First-principles data

[Boltzmann equation in r2SCAN+rVV10] AgAuGa2Te4 (I-4, tetragonal), temperature: 300: mean lattice thermal conductivity in r2SCAN with dispersion forces at 300 K = 0.55 W/(m K), lattice thermal conductivity in its worst direction at 300 K by the Boltzmann equation in r2SCAN = 0.50 W/(m K), ratio of the best direction's lattice thermal conductivity to the worst's at 300 K by the Boltzmann equation in r2SCAN = 1.15, mean width of the phonons, as a share of their frequency, at 300 K by the Boltzmann equation in r2SCAN = 6.43 %, share of the lattice thermal conductivity that is tunnelling between modes at 300 K by the Boltzmann equation in r2SCAN = 18.41 %
[Boltzmann equation in r2SCAN+rVV10] MgBe2Te3 (Imm2, orthorhombic), temperature: 300: mean lattice thermal conductivity in r2SCAN with dispersion forces at 300 K = 21.9 W/(m K), lattice thermal conductivity in its worst direction at 300 K by the Boltzmann equation in r2SCAN = 18.46 W/(m K), ratio of the best direction's lattice thermal conductivity to the worst's at 300 K by the Boltzmann equation in r2SCAN = 1.50, mean width of the phonons, as a share of their frequency, at 300 K by the Boltzmann equation in r2SCAN = 0.51 %, share of the lattice thermal conductivity that is tunnelling between modes at 300 K by the Boltzmann equation in r2SCAN = 0.40 %